{"compound": "UAc₂LiSe₆", "space_group": "R3", "method": "r2SCAN+rVV10", "U spin moment magnitude (with SOC) [Bohr magnetons]": 1.18}
{"compound": "Rb2UNpSe6", "space_group": "Fm-3m", "method": "r2SCAN+rVV10", "U spin moment magnitude (with SOC) [Bohr magnetons]": 0.27, "Np spin moment magnitude (with SOC) [Bohr magnetons]": 2.78, "net spin magnetic moment including spin–orbit interaction [μB per formula unit]": 2.82}
{"compound": "ThPaSbN2", "space_group": "I4mm", "method": "r2SCAN shifted to the HSE06 gap + SOC", "long-wavelength refractive index": 4.37, "electronic contribution to the dielectric constant": 19.1, "real part of the complex refractive index at 589 nm": 3.94, "birefringence in the long-wavelength limit": 0.907, "Δn at 589 nm": 0.267, "absorption threshold for vertical transitions at α = 1 μm⁻¹ [eV]": 0.50}
{"compound": "GaIn₂CoLa₆", "space_group": "R3̄", "method": "r2SCAN", "size of the Co NMR quadrupolar coupling CQ [MHz]": 5.62, "highest nuclear quadrupole resonance frequency of cobalt [MHz]": 1.11, "electric field gradient (EFG) Vzz at indium nuclei [×10²¹ V/m²]": 6.73, "EFG asymmetry parameter η at the In site": 0.02, "size of the In NMR quadrupolar coupling CQ [MHz]": 126, "highest nuclear quadrupole resonance frequency of indium [MHz]": 20.9}
{"compound": "NiSb₂Se₄", "space_group": "C2/m", "method": "r2SCAN+rVV10", "elastic stiffness constant C46 [GPa]": 1.8}
{"compound": "amorphous Ge24As21Ga16Se39", "method": "r2SCAN with HSE06's shift", "remark": "a learned potential made the glass; this method failed a lab check: Tauc gap, between like materials", "calculated Tauc optical gap [eV]": 1.022}
{"compound": "La2CuGaS5", "space_group": "Cmc21", "method": "r2SCAN", "mean energy of the filled gallium 4s states measured from the valence band edge [eV]": -7.92, "n(Ga 4p) per atom summed over filled states": 1.7, "n(S 3p) per atom summed over filled states": 4.7, "mean energy of the filled sulfur 3p states measured from the valence band edge [eV]": -2.81}
{"compound": "Ga₅MoSc₂", "space_group": "I4mm", "method": "r2SCAN", "cell volume per atom [A^3/atom]": 16.6}
{"compound": "Al₃PAs₂", "space_group": "Imm2", "method": "r2SCAN", "enthalpy of formation [eV per atom]": -0.67}
{"compound": "Ba2AgAu3Ge4", "space_group": "P-4m2", "method": "r2SCAN", "n(Ge 4s) per atom summed over filled states": 1.7, "normalized first moment of the occupied Ge 4s projected density of states about EF [eV]": -8.23, "n(Ge 4p) per atom summed over filled states": 3.2, "normalized first moment of the occupied Ge 4p projected density of states about EF [eV]": -2.78}
{"compound": "Ti₂CaSrO₆", "space_group": "Pmc2₁", "system": "missing O atom, 2b lattice site, (x, y, z) = (0.5, 0.32, 0.49), growth limit where this defect forms most easily", "method": "r2SCAN with HSE06 band edges", "remark": "further charges may be stable", "formation energy ΔEf with the Fermi level at the center of the bandgap [eV]": -2.87}
{"compound": "HfAg₂BaTeS₂Se", "space_group": "P1", "method": "HSE06", "calculated smallest direct gap [eV]": 2.501}
{"compound": "ScGa2CrSe6", "space_group": "P3m1", "method": "r2SCAN+rVV10", "cell volume per atom [A^3/atom]": 23.4}
{"compound": "hexagonal BaBr₂", "method": "r2SCAN+rVV10", "minimum Ba–Br interatomic distance [Å]": 3.20}
{"compound": "BaV3O8", "space_group": "P-1", "system": "at 300 K", "method": "r2SCAN+U", "frequency ω at which the normalized cumulative κL reaches 50% [cm⁻¹]": 49, "frequency ω at which the normalized cumulative κL reaches 90% [cm⁻¹]": 316}
{"compound": "Ga₆Pt₉Ca₂", "space_group": "P6/mmm", "method": "r2SCAN", "interband imaginary permittivity ε″ at 0.5 eV": 22, "interband imaginary permittivity ε″ at 0.75 eV": 20, "interband imaginary permittivity ε″ at 1 eV": 26, "interband imaginary permittivity ε″ at 1.25 eV": 21, "interband imaginary permittivity ε″ at 1.5 eV": 17, "interband imaginary permittivity ε″ at 2 eV": 16}
{"compound": "Ag₂SrSiSe₂S₂", "space_group": "C2", "method": "r2SCAN", "band-gap shift per unit pressure [meV/GPa]": -34.1, "calculated dE_g/d ln V [eV]": 1.39, "calculated dE_g^dir/d ln V [eV]": 2.20, "bulk modulus (K) [GPa]": 40.8}
{"compound": "Tl₄SiS₄", "space_group": "Cc", "method": "r2SCAN+rVV10", "B/G": 2.84, "vl [km s⁻¹]": 2.25, "transverse speed of sound [km s⁻¹]": 1.10, "mean sound velocity vm [km s⁻¹]": 1.24, "Debye characteristic temperature [K]": 123, "κ_min [W/mK]": 0.28}
{"compound": "Ca₆Sb₂AsP", "space_group": "P2₁/c", "system": "Sb on the As site", "method": "r2SCAN+rVV10 with HSE06 band edges", "(+/0) charge transition level above the VBM [eV]": 0.13, "(+/0) charge transition level below the CBM [eV]": 1.57}
{"compound": "C₆H₅O₇PSSn₂", "space_group": "P1̄", "method": "r2SCAN+rVV10", "n(S 3p) per atom summed over filled states": 1.5, "mean energy of the filled sulfur 3p states measured from the valence band edge [eV]": -7.04}
{"compound": "KScO2", "space_group": "P63/mmc", "method": "PBEsol", "frequency of the lowest Γ-point optical mode (negative values denote imaginary frequencies) [cm⁻¹]": 78.71, "mean electronic dielectric constant ε∞": 3.939, "long-wavelength refractive index n∞ averaged over polarisation directions": 1.985, "double refraction (ne − no)": -0.180}
{"compound": "NiTiSi", "space_group": "P6̄2m", "method": "PBEsol", "enthalpy of formation [eV per atom]": -0.88}
{"compound": "Cs2Ti2TeSe3", "space_group": "P1", "method": "r2SCAN", "cell volume per atom [A^3/atom]": 37.9}
{"compound": "SnGaNi", "space_group": "F4̄3m", "method": "PBEsol + SOC", "temperature coefficient of resistivity at room temperature [% per K]": 0.36, "specific electrical resistance at 77 K [μΩ cm]": 1.3, "lowest 8 nm nanowire resistivity among the three axes at room temperature [μΩ cm]": 18, "electronic mean free path λ at room temperature weighted by contribution to the current [nm]": 14, "transport relaxation time τtr (Drude model, 300 K) [fs]": 13, "electronic thermal conductivity κe at room temperature estimated using the Wiedemann-Franz law [W/mK]": 96}